antifluorite dilithium oxide (under biaxial strain of +2% in the (001) plane, other dimensions fixed) was studied in DFT (PBEsol), where its theoretical E_g equals 4.74 eV. In experiments on unstrained Li2O (Fm-3m), the band gap is 8.0 eV (single crystal). Within GW (G0W0 from PBE), PbZnS2 [P-4m2] is found to have a theoretical E_g of 1.24 eV. Within G0W0 from r2SCAN, calcium metagermanate [R3̄c, No. 167] (start: r²SCAN) is found to have a smallest direct quasiparticle gap from G0W0 on top of r2SCAN of 4.48 eV and an offset of the smallest direct gap above the band gap in G0W0 starting from r2SCAN of 0.14 eV. Sm₄Mg₁₃Ni₄Cd₃ [Cmmm, No. 65] was studied in DFT (r2SCAN), where its ρ equals 4.83 g/cm^3, its formation energy with respect to competing phases equals 33 meV/atom and its total density of states (TDOS) at E_F equals 0.51 per eV per atom. diamond cubic elemental tin (biaxially strained by +1% in the (001) plane) was studied in GFN1-xTB (tight binding), where its strain-induced change in total energy equals 1.268 meV/atom and its average in-plane stress (tensile positive) equals 0.572 GPa. CaMo₂Al₂₀ [Fd3̄m, No. 227] was studied in DFT (r2SCAN), where its mean atomic volume equals 16.6 Å3/atom. Within r2SCAN+rVV10, BaGaBi [P-3m1] is found to have a ΔH_f of -0.73 eV per atom. magnesite (magnesium carbonate) was studied in HSEsol, where its theoretical E_g equals 7.02 eV. CsInPo₂ [I4/mcm, No. 140] was studied in r2SCAN+rVV10, where its ΔH_f equals -0.75 eV per atom. Within DFT (r2SCAN), Li₂TaAs₂ [P3̄m1, No. 164] is found to have a ρ of 6.71 g/cm^3, an E_coh of 3.96 eV per atom and a total density of states (TDOS) at E_F of 0.45 per eV per atom. NaGaGe₂O₆ [C2/c, No. 15] was studied in DFT (r2SCAN), where its magnetic moment per atom equals 0.00 μB per atom. Within r2SCAN+rVV10, Li₄OBr₂ [P6̄, No. 174] is found to have a magnetic moment per atom of 0.00 μB per atom.